Computed values

| formula | space group | case | theory | remark | energy of substitution [eV] |
|---|---|---|---|---|---|
| Ti₆ZnGa | Pm3̄, #200 | Ge-for-Ga substitution, 1 in every 4 substituted | DFT (PBEsol) | - | -0.48 |
| Sr3IrN3 | P63/m | C substituting for N, 1 in 12 | r2SCAN+D3(BJ) | - | 1.49 |
| epsilon-InSe | P-6m2 | Ir substituting for In (site 2 of 2), 1 in 16 | r2SCAN+D3(BJ) | doubtful | 3.00 |
| KCuS | P6₃/mmc, #194 | Ba-for-K substitution, 1 in every 8 substituted | r2SCAN meta-GGA | - | 0.03 |
| BaAuGe | P213 | In substituting for Au, 1 in 8 | DFT (PBEsol) | - | 0.85 |
| hexagonal FeGe | P6/mmm, #191 | Rh-for-Ge substitution (site 2 of 2), 1 in every 18 substituted | HSE06 hybrid DFT | doubtful: it includes the strain energy of another functional's geometry | 0.02 |
| In3Ga2P4As | I-4m2 | Sn substituting for In (next to 2 As and 2 P), 1 in 9 | r2SCAN meta-GGA | - | 1.52 |
| Y2GeCl2 | - | Br substituting for Cl in a sheet, 1 in 14 | DFT (PBEsol) | - | 0.33 |
| A15 Nb₃In | - | Mo-for-Nb substitution, 1 in every 24 substituted | r2SCAN meta-GGA | - | 0.19 |
| MnRu₂Sb | Fm3̄m, #225 | Fe-for-Mn substitution, 1 in every 8 substituted | revTPSS | doubtful: it includes the strain energy of another functional's geometry | 0.43 |
| Cs₂PbZn₂S₄ | C2/m, #12 | Te-for-S substitution (3-fold site), 1 in every 12 substituted | r2SCAN+rVV10 | doubtful: it includes the strain energy of another functional's geometry | 0.87 |
| Th₂Pd₂In | P4/mbm, #127 | Ga-for-In substitution, 1 in every 6 substituted | HSE06 hybrid DFT | - | 0.19 |
| SrCuO₂ | Cmcm, #63 | Re-for-Cu substitution, 1 in every 8 substituted | BEEF-vdW | doubtful: it includes the strain energy of another functional's geometry | 0.50 |
| Mg2C3 | C2/m | Au substituting for Mg, 1 in 16 | r2SCAN meta-GGA | - | 3.49 |
| Ti5Sn3 | P63/mcm | Be substituting for Sn, 1 in 12 | PET-OMat-S (machine-learned potential) | - | 1.17 |
| Hf₅Ge₃ | P6₃/mcm, #193 | La-for-Hf substitution (8-fold site), 1 in every 20 substituted | r2SCAN meta-GGA | doubtful | 2.23 |